DFT-r2SCAN run on LaAg2Sn2 (I4/mmm) finished: ΔEf = -0.47 eV/atom
DFT-r2SCAN run on MnFe6Co4Al (P4/nmm) finished: ΔEf = -0.21 eV/atom
r²SCAN+U run on Cu3MgSi4O12 (P-1) finished: ΔEf = -2.41 eV/atom
DFT-r2SCAN run on BaY2Se4 (Pnma, no. 62) finished: ΔEf = -2.31 eV/atom
DFT-r2SCAN run on GeSb2Te (R-3m, no. 166) finished: ΔEf = -0.02 eV/atom
DFT (LDA) run on In5Al2Sb7 (I-4m2, no. 119) (remark: doubtful: it includes the strain energy of another functional's geometry) finished: ΔEf = -0.09 eV/atom
DFT-PBEsol run on KNa3S2 (P-4m2, no. 115) finished: ΔEf = -1.03 eV/atom
DFT-r2SCAN run on Fe2Pd8Te (C2/m) finished: ΔEf = -0.17 eV/atom